First-principles data

Formula  Space group  Method  Result
Sc4InC2S  P-6m2  DFT-r2SCAN  unscreened plasma energy of the conduction electrons 3.13 eV; lowest of the three principal unscreened plasma energies 0.16 eV; position of the lowest plasmon resonance 10.15 eV; solar absorptance of an opaque sample 57 %; visible light transmittance of a 10 nm film 38 %; hyperbolic window width 0.33 eV
intermetallic Mg4Ag5In  #123  DFT-r2SCAN  unscreened plasma energy of the conduction electrons 7.29 eV; lowest of the three principal unscreened plasma energies 6.56 eV; position of the lowest plasmon resonance 8.64 eV; −Re(ε)/Im(ε) at a wavelength of 633 nm 0.81; solar absorptance of an opaque sample 20 %; visible light transmittance of a 10 nm film 19 %